Simulation summary

Task: estimate the r2SCAN+rVV10 result for HfP$_{2}$O$_{6}$Cl$_{2}$ (P$\bar{3}$m1).
Answer: unit cell volume 172.2 Å³ and number of formula units Z 1

Task: estimate the MACE-MPA-0 (machine-learned potential) result for CrCu2Pd (P4/mmm).
Answer: unit cell volume 54.73 Å³ and number of formula units Z 1

Q: What does vdW-DF-C09 give for HfPdS$_{4}$ (P2/m)?
A: The unit cell volume (Z = 1) is 114.5 Å³.

Q: What does r²SCAN give for YFe$_{2}$Ga$_{2}$C (P4/mmm)?
A: The unit-cell volume is 80.61 Å³ and the number of formula units Z is 1.

Q: What does PBEsol give for FeSi (Pm-3m)?
A: The unit cell volume (Z = 1) is 20.35 Å³ and the volume per atom is 10.17 Å³.

Task: estimate the r2SCAN+D4 result for La2O2Se (P-3m1).
Answer: cell volume 103.2 Å³, number of atoms in the cell 5 and volume per atom 20.64 Å³

Q: What does HSE06 give for ZrTi$_{3}$Pd$_{12}$ (P$\bar{3}$m1)?
A: The volume of the conventional unit cell (16 atoms) is 240.0 Å³ and the volume per atom is 15.00 Å³.

Q: What does PBE+U give for CsCoTlF$_{6}$ (Imma)?
A: The cell volume V (36 atoms) is 680.0 Å³.

Task: estimate the SevenNet-0 (machine-learned potential) result for Ti$_{2}$GaO (P6$_{3}$/mmc).
Answer: volume of the unit cell (8 atoms) 104.6 Å³ and volume per atom 13.08 Å³

Q: What does revTPSS give for KMgAs (P4/nmm)?
A: The unit cell volume is 162.7 Å³, the number of formula units Z is 2 and the volume per atom is 27.11 Å³.

Task: estimate the PBEsol result for GaAl2P2N (Imm2).
Answer: cell volume V (Z = 2) 200.5 Å³ and volume per atom 16.71 Å³

Q: What does r²SCAN give for Nb$_{2}$Ir$_{2}$In (P4/mbm)?
A: The cell volume V is 174.7 Å³, the number of atoms in the cell is 10 and the volume per atom is 17.47 Å³.

Q: What does HSE06 give for Ga2SbAs (Cm)?
A: The unit-cell volume (16 atoms) is 413.7 Å³.

Task: estimate the r²SCAN result for RbPt3AlO8 (Cm).
Answer: cell volume (26 atoms) 309.1 Å³ and volume per atom 11.89 Å³

Q: What does PET-OMat-S (machine-learned potential) give for Al$_{2}$GaPAs$_{2}$ (Imm2)?
A: The unit cell volume (12 atoms) is 271.8 Å³.

Task: estimate the r²SCAN result for HfVAu$_{4}$ (P4/mmm).
Answer: cell volume 105.8 Å³, number of formula units Z 1 and volume per atom 17.63 Å³

Task: estimate the r2SCAN+rVV10 result for Fr2CdSnPo4 (Fddd).
Answer: unit cell volume 2865 Å³ and number of atoms in the cell 64

Q: What does MACE-MPA-0+D3(BJ) (machine-learned potential) give for Sb2STe2 (R3m)?
A: The cell volume V (hexagonal axes, 15 atoms) is 425.8 Å³.

Q: What does Stillinger-Weber (force field) give for ZnHg$_{3}$Te$_{4}$ (P$\bar{4}$3m)?
A: The unit cell volume (8 atoms) is 258.5 Å³.

Q: What does SevenNet-l3i5 (machine-learned potential) give for MgInAlO$_{4}$ (R3m)?
A: The unit cell volume (hexagonal axes, Z = 3) is 242.3 Å³ and the volume per atom is 11.54 Å³.

Task: estimate the r²SCAN result for RbK3Na2Al2H12 (No. 115).
Answer: conventional cell volume 266.0 Å³ and number of formula units Z 1

Q: What does optB88-vdW give for PbSe$_{2}$ (I4/mcm)?
A: The volume of the conventional unit cell (12 atoms) is 329.5 Å³.

Task: estimate the r²SCAN result for TiB (I41/amd).
Answer: volume of the unit cell 169.0 Å³, number of formula units Z 8 and volume per atom 10.56 Å³

Task: estimate the r²SCAN result for In$_{3}$Bi$_{2}$ (P$\bar{3}$m1).
Answer: unit cell volume 164.4 Å³ and number of formula units Z 1

Task: estimate the PBE result for TlNiF$_{3}$ (P6$_{3}$/mmc).
Answer: volume of the conventional unit cell 168.1 Å³ and number of atoms in the cell 10

Q: What does r²SCAN give for Na3Ag (Pmmn)?
A: The unit cell volume (8 atoms) is 213.5 Å³.

Task: estimate the PET-OMat-S (machine-learned potential) result for CdInGaSe2Te2 (C2).
Answer: volume of the unit cell (Z = 2) 454.2 Å³

Q: What does r²SCAN give for Sr$_{2}$PdTeO$_{6}$ (P2$_{1}$/c)?
A: The cell volume V (20 atoms) is 267.4 Å³.

Q: What does PET-OMat-S (machine-learned potential) give for Hf$_{3}$NbNi$_{2}$ (Fmm2)?
A: The cell volume (24 atoms) is 415.1 Å³ and the volume per atom is 17.30 Å³.

Q: What does rVV10 give for ZrFeC2 (P4/nmm)?
A: The conventional cell volume is 83.70 Å³ and the number of formula units Z is 2.

Q: What does r²SCAN give for monoclinic CuF$_{2}$?
A: The volume of the conventional unit cell is 68.88 Å³ and the number of atoms in the cell is 6.

Task: estimate the PBE result for rock-salt TlBr (Fm-3m).
Answer: unit-cell volume 308.2 Å³, number of formula units Z 4 and volume per atom 38.52 Å³